First-principles data

crystal & space group & system & method & result \\
\hline
Al4CO4 & Cmc21 & at 600 K & r2SCAN & percentage ratio of third-order to harmonic forces under classical thermal sampling 19; 4ph percentage of the scattering rate of heat-carrying modes 7; wave-like tunneling share of κ$_{L}$ in percent 3 \\
Rb$_{2}$LiCuH$_{4}$ & Fddd & - & r2SCAN with spin–orbit coupling & magnitude of the valence-band spin splitting 0.00 meV; coefficient α of the SOC-induced valence-band spin splitting 0.00 eV Å; conduction-band spin splitting Δ$_{c}$ 0.00 meV; linear spin-splitting coefficient of the conduction band 0.00 eV Å \\